DFT results

Crystal  Symmetry  Method  Remark  Result
CoSi2Sn2  P1  DFT-r2SCAN  -  cell volume V (Z = 15) 1644 Å³
TiP  P63/mmc  MACE-MPA-0 (machine-learned potential)  -  cell volume V 122.1 Å³; number of atoms in the cell 8
Ca2IP  P3m1  PET-OMat-S+D3(BJ) (machine-learned potential)  -  cell volume V (Z = 1) 126.6 Å³
Ba4SbAs  P4/mmm  PET-OMat-S (machine-learned potential)  -  cell volume V (6 atoms) 264.4 Å³
α-titanium aluminum carbide 312  -  WC  -  cell volume V 150.7 Å³; number of formula units Z 2
CoCuSi4  R-3m  DFT-PBEsol  -  cell volume V (hexagonal axes, Z = 3) 240.1 Å³; volume per atom 13.34 Å³
marcasite-type RuAs2  Pnnm  DFT-PBEsol  -  cell volume V (6 atoms) 99.44 Å³
Fe3MnSi4  R3  DFT-HSE06  doubtful  cell volume V (hexagonal axes) 290.1 Å³; number of formula units Z 3
S2SnZn  P4/mmm  DFT-PBEsol  -  cell volume V 73.27 Å³; number of atoms in the cell 4
B2 cobalt aluminide  Pm-3m  DFT-HSE06  -  cell volume V (Z = 1) 22.18 Å³
CdIn2SeTe3  P1  DFT-PBEsol  -  cell volume V 230.8 Å³; number of atoms in the cell 7
MgOSc3  Pm-3m  r2SCAN+rVV10  -  cell volume V 89.21 Å³; number of formula units Z 1; volume per atom 17.84 Å³
Pt9Sr2Y  R-3m  DFT-r2SCAN  -  cell volume V (hexagonal axes, 36 atoms) 681.5 Å³
Na3YF6 (sodium hexafluoroyttrate)  Fm-3m  DFT-r2SCAN  -  cell volume V (Z = 4) 635.3 Å³; volume per atom 15.88 Å³
B7Co4Ta3  Cmcm  DFT-r2SCAN  -  cell volume V (56 atoms) 510.2 Å³
In5Li  P4/mmm  MS-B86bl  -  cell volume V 145.1 Å³; number of formula units Z 1
Ga3N6Sc2Y  Cm  PET-OMat-S (machine-learned potential)  -  cell volume V 278.6 Å³; number of atoms in the cell 24
N7Y2Zr6  Fm-3m  DFT-PBEsol  -  cell volume V (Z = 4) 794.4 Å³
HfPdZn4  P4/mmm  DFT-r2SCAN  -  cell volume V 91.08 Å³; number of formula units Z 1
Br2Cs2I2Pt  Pmm2  DFT-HSE06  -  cell volume V 337.0 Å³; number of atoms in the cell 7
Ga15O32WZn8  R-3m  r2SCANh  -  cell volume V (hexagonal axes) 1739 Å³; number of formula units Z 3
Pb2ZrTiO6 (PZT 50/50)  Amm2  DFT-PBE  -  cell volume V (20 atoms) 287.0 Å³; volume per atom 14.35 Å³
LiSc3Al2  P4/nmm  DFT-r2SCAN  -  cell volume V (Z = 2) 236.9 Å³
Cl9Cs3Hg2Mn  R-3m  r2SCAN+rVV10  -  cell volume V (hexagonal axes, Z = 3) 1318 Å³
Hf4N5Na  I4/m  DFT-r2SCAN  -  cell volume V 231.8 Å³; number of atoms in the cell 20; volume per atom 11.59 Å³
BaMg5Au2  Immm  MACE-MPA-0 (machine-learned potential)  -  cell volume V 404.3 Å³; number of atoms in the cell 16; volume per atom 25.27 Å³
CsI3In  R-3  DFT-r2SCAN  -  cell volume V (hexagonal axes) 1370 Å³; number of atoms in the cell 30
BeSiSb2  Pmm2  DFT-PBEsol  -  cell volume V (Z = 1) 96.96 Å³
O7STi2  P6_222  DFT-HSE06  -  cell volume V (Z = 3) 411.0 Å³
fcc copper  -  DFT-r2SCAN  -  cell volume V 45.72 Å³; number of atoms in the cell 4
CdCoO2  P-4m2  PET-OMat-S (machine-learned potential)  not the ground state  cell volume V (Z = 1) 57.83 Å³
Mg4PoSe3  C2/m  DFT-r2SCAN  -  cell volume V 721.6 Å³; number of atoms in the cell 32